When La(CN2)F [Cmcm] is calculated with DFT (r2SCAN), the compression modulus is 105 GPa. We ran HSE06+BSE on KLuO2 [P6_3/mmc] (at 20 GPa) (remark: doubtful) and found that its binding energy of the first direct exciton is 0.897 eV, its lowest dipole-allowed exciton energy is 5.093 eV and its refractive index at 589 nm including excitonic effects is 1.956. When CsGaSe2-mC64 [C2/c] is calculated with r2SCAN+rVV10, the m_e* (4° from c*) is 0.42 m₀ and the effective mass of electrons in the plane perpendicular to that direction is 0.23 m₀. When AgZr6Al [P4/mmm] is calculated with EAM (force field), the frequency of the lowest Γ-point optical mode (negative values denote imaginary frequencies) is 85.07 1/cm. We ran r2SCAN+rVV10 on the 121Sb Mössbauer spectrum of Rb3USb3Se8 [R-3m] and found that its δ(Sb) relative to InSb is -8.27 mm/s. We ran DFT-LDA on a (100) slab of BaGa [I4/mmm] (slab thickness = 3.7 Å) and found that its density of states within about 0.2 eV of the Fermi energy is 1.257 states/eV per atom. We ran r2SCAN shifted to the HSE06 gap on KAl9O14 [P21/c] and found that its n(0) is 1.63, its ε_inf is 2.65, its refractive index at 589 nm is 1.64, its long-wavelength Δn is 0.007, its birefringence at 589 nm is 0.008 and its Abbe number is 74. We ran r2SCAN+rVV10 on HfTiS4 [C2/m] and found that its electron effective mass m* (in-plane) is 0.56 m₀, its density-of-states mass of conduction electrons is 1.2 m₀, its effective density of states in the conduction band at room temperature is 3.2e+19 cm⁻³, its energy separation to the next conduction band is 0.21 eV, its hole effective mass m_h* is 0.66 m₀ and its hole eff. mass (in-plane) is 1.8 m₀. When Al5P3S3 [Pmm2] is calculated with DFT (r2SCAN), the elastic shear modulus is 33.9 GPa, the modulus of elasticity is 85.4 GPa, the Poisson's ratio (μ) is 0.26, the crystal density is 2.29 g/cc, the bulk modulus (K) is 59.6 GPa and the universal anisotropy index A^U is 1.1. We ran DFT (r2SCAN) on MgTiRhGa [F-43m] and found that its frequency of the lowest Γ-point optical mode (negative values denote imaginary frequencies) is 166.6 1/cm, its Tr(κ_L)/3 at room temperature is 9.770 W/mK and its lattice thermal conductivity (κ_xx + κ_yy + κ_zz)/3 at room temperature with one isotope per element is 9.883 W/mK. When C14H18Cl2N2O2Ti [Cc] is calculated with r2SCAN+rVV10, the calculated band-gap energy is 3.51 eV. We ran HSEsol on LaRh2P2 [I4/mmm] and found that its frequency of the lowest Γ-point optical mode (negative values denote imaginary frequencies) is 105.6 1/cm. We ran DFT (r2SCAN) on Pd2HfSb [P63/mmc] and found that its wavelength of the reflectance dip is 440 nm and its dip reflectivity R_dip is 41 %. We ran DFT (r2SCAN) on MgHf2Ti3N6 [C2/m] and found that its absolute value of the nuclear quadrupole coupling constant of hafnium is 80.9 MHz and its maximum hafnium nuclear quadrupole resonance (NQR) frequency is 16.6 MHz. We ran r2SCAN with HSE06 band edges on V_Sn in Mg2SnSiP4 [I-4] (remark: further charges may be stable) and found that its transition level ε(+2/+1) measured from the VBM is 1.00 eV, its transition level ε(+2/+1) measured down from the CBM is 1.34 eV, its transition level ε(+1/0) measured from the VBM is 1.09 eV, its donor ionization energy (+1/0) is 1.25 eV, its transition level ε(0/-3) measured from the VBM is 2.08 eV and its transition level ε(0/-3) measured down from the CBM is 0.26 eV. We ran DFT-LDA on Mg4La2PtCd [Amm2] and found that its ΔH_f is -0.43 eV per atom.